Computed values

At the WC level, Ti6O (P-31m) shows a unit cell volume of 104.4 Å³, a number of formula units Z of 1 and a volume per atom of 14.91 Å³.

At the HSE06 hybrid DFT level, Al3BiO6Sb2 (C2/m, no. 12) shows a volume of the conventional unit cell of 312.5 Å³ and a number of formula units Z of 2.

At the r2SCAN meta-GGA level, AlCuTi2 (P4/mmm, no. 123) shows a unit cell volume of 60.02 Å³, a number of formula units Z of 1 and a volume per atom of 15.01 Å³.

According to r2SCAN meta-GGA, BaAuSn (Pnma) has a cell volume of 346.2 Å³ and a number of formula units Z of 4.

At the DFT (PBEsol) level, C3Si2Ta3Ti2 (R3m, no. 160) shows a unit cell volume (hexagonal axes) of 386.6 Å³, a number of atoms in the cell of 30 and a volume per atom of 12.89 Å³.

At the r2SCAN meta-GGA level, InMg2NaS4 (I-42m, no. 121) shows a conventional cell volume (16 atoms) of 393.0 Å³.

At the r2SCAN+rVV10 level, Cl6CsK2La (Fm-3m, no. 225) shows a unit cell volume (40 atoms) of 1698 Å³.

According to PBEsol+D3(BJ), Cl6Li2Te (P-31m, no. 162) has a volume of the conventional unit cell of 191.8 Å³ and a number of formula units Z of 1.

At the DFT (PBEsol) level, AgNi2S4V (P-42m, no. 111) shows a cell volume (Z = 1) of 157.2 Å³.

At the r2SCAN+U+rVV10 level, Br2Mn (C2/m, no. 12) shows a cell volume V of 478.3 Å³ and a number of atoms in the cell of 18.

According to DFT (PBEsol), LaNi2P2 (I4/mmm, no. 139) has a unit-cell volume (10 atoms) of 149.1 Å³ and a volume per atom of 14.91 Å³.

According to r2SCAN+U+rVV10, Li2PbMoCl8 (P-1) has a volume of the conventional unit cell (12 atoms) of 294.7 Å³ and a volume per atom of 24.56 Å³.

At the DFT (PBE) level, GeSiTi (F222, no. 22) shows a unit cell volume (24 atoms) of 363.5 Å³ and a volume per atom of 15.15 Å³.

At the r2SCAN+rVV10 level, CdI8K3Tl3 (R-3m, no. 166) shows a unit cell volume (hexagonal axes) of 1996 Å³, a number of formula units Z of 3 and a volume per atom of 44.36 Å³.

According to DFT (PBE), AlTa4Te8 (F-43m, no. 216) has a volume of the unit cell (Z = 4) of 1411 Å³ and a volume per atom of 27.14 Å³.

According to rigid-ion Morse (force field), Sr2CaO3 (P-3m1) has a conventional cell volume (Z = 1) of 94.70 Å³.